First-principles data

La6AgAl5 in Cmmm; r2SCAN; ω_p: 2.30 eV; Fermi velocity v_F (rms): 2.62 ×10⁵ m/s; ρλ: 28.5 ×10⁻¹⁶ Ω m²; minimum unscreened plasma frequency: 2.24 eV; largest principal plasma frequency: 2.38 eV; figure of merit ρλ along the optimal transport axis: 26.8 ×10⁻¹⁶ Ω m²
Cs3NpO2Cl4 in #15; r2SCAN+rVV10; distance to the convex hull: 11 meV per atom; cohesive energy: 4.42 eV atom⁻¹; density: 4.29 g/cc; SOC-corrected formation energy: -2.607 eV atom⁻¹ [experiment: Cs3NpO2Cl4 (phase not stated): formation enthalpy -2449.1 kJ/mol, or -2.5383 eV/atom (298.15 K)]
NbWMo2Si8 in #47; optPBE-vdW; near-Fermi-level density of states (DOS, window half-width ≈ 0.4 eV): 0.238 states/eV per atom
SrZrV2O8 in #164, electrons; HSE06 + SOC; thermoelectric power at 600 K and a carrier density of 1e+18 cm⁻³: -691 μV/K; thermoelectric power at 600 K and a carrier density of 1e+19 cm⁻³: -493 μV/K; thermoelectric power at 600 K and a carrier density of 1e+20 cm⁻³: -299 μV/K; thermoelectric power at 600 K and a carrier density of 1e+21 cm⁻³: -129 μV/K